Simulation summary

At the HSEsol level, MgLaNi2P2 (space group #164) shows a unit cell volume (Z = 1) of 92.63 Å³. According to r²SCAN, KNaTeO3 (space group #143) has a unit cell volume (12 atoms) of 212.8 Å³. At the HSE level, Na2LiGaI4 (space group #139) shows a unit cell volume of 531.7 Å³ and a number of atoms in the cell of 16. According to r2SCAN+D3(BJ), cubic Na3PS4 has a unit cell volume (16 atoms) of 327.7 Å³. At the r2SCAN+D3(BJ) level, TaNb3S8 (space group #187) shows a unit cell volume of 234.3 Å³ and a number of formula units Z of 1. According to r2SCAN+U, rock-salt CoO has a unit cell volume (Z = 4) of 77.36 Å³. At the r2SCAN+rVV10 level, CsRbSn2I6 (space group #225) shows a unit cell volume of 1860 Å³ and a number of formula units Z of 4. According to MACE-MPA-0 (machine-learned potential), LaScNb2O8 (space group #82) has a unit cell volume of 311.5 Å³ and a number of formula units Z of 2. At the r2SCAN+rVV10 level, CaNb2O4 (space group #57) shows a unit cell volume (Z = 4) of 348.6 Å³ and a volume per atom of 12.45 Å³. At the HSE level, Y2Zn2Cd (space group #127) shows a unit cell volume of 231.5 Å³ and a number of formula units Z of 2. At the r²SCAN level, SrAgAuGe (space group Pmm2) shows a unit cell volume of 1859 Å³ and a number of atoms in the cell of 80. According to r2SCAN+rVV10, Ru (space group #225) has a unit cell volume of 54.07 Å³, a number of atoms in the cell of 4 and a volume per atom of 13.52 Å³. At the GGA-PBEsol level, VWAl (space group #156) shows a unit cell volume (3 atoms) of 43.54 Å³. At the r2SCAN+rVV10 level, LiTl3Cl4 (space group I-43m) shows a unit cell volume (16 atoms) of 425.4 Å³ and a volume per atom of 26.59 Å³. According to PET-OMat-S (machine-learned potential), Na2PbSnCl6 (space group #146) has a unit cell volume (hexagonal axes) of 891.8 Å³ and a number of atoms in the cell of 30. At the HSE level, Zr6CN5 (space group #164) shows a unit cell volume of 144.6 Å³, a number of atoms in the cell of 12 and a volume per atom of 12.05 Å³. At the PBEsol+D3(BJ) level, ZnCdSn3O8 (space group #8) shows a unit cell volume of 338.5 Å³ and a number of atoms in the cell of 26. At the r2SCAN+rVV10 level, Mg2Zn5Al2(Br2Cl)2(OH)14F4 (space group #2) shows a unit cell volume of 583.3 Å³ and a number of formula units Z of 1. According to r²SCAN, Hf2TcRh (space group #123) has a unit cell volume (4 atoms) of 68.56 Å³ and a volume per atom of 17.14 Å³. At the GGA-PBEsol level, IrPtGeSi (space group #31) shows a unit cell volume of 120.2 Å³ and a number of atoms in the cell of 8. At the r²SCAN level, NaTmHg4Tl2 (space group #38) shows a unit cell volume of 389.8 Å³ and a number of formula units Z of 2. At the r²SCAN level, Zr2B2C (space group P63/mmc) shows a unit cell volume (10 atoms) of 114.2 Å³ and a volume per atom of 11.42 Å³. According to PBE+U, BaSr2Mn2O5 (space group #71) has a unit cell volume (20 atoms) of 322.0 Å³. At the PET-OMat-S (machine-learned potential) level, InGaAl2N4 (space group #6) shows a unit cell volume of 193.8 Å³ and a number of formula units Z of 2.